crystal; space group; method; B0 [GPa]
Hg2AlBr2Cl3; P21; r²SCAN+rVV10; 12
Fe3AlSiGe; P4/nmm; PET-OMat-S (machine-learned potential); 196